First-principles data

With PBEsol, we obtain for Ga3Al2N3SbAs [Cm] a conventional cell volume (Z = 2) of 309.1 Å³.
Calculations on ZnGaNO [Pca2_1] with MACE-MPA-0 (machine-learned potential) yield a unit-cell volume of 193.7 Å³ and a number of formula units Z of 4.
With MACE-MPA-0+D3(BJ) (machine-learned potential), we obtain for Cu2B2SSe3 [Pc] a unit cell volume (16 atoms) of 258.8 Å³.
Calculations on cubic Ag2O [Pn-3m] with WC yield a cell volume (6 atoms) of 104.5 Å³ and a volume per atom of 17.41 Å³.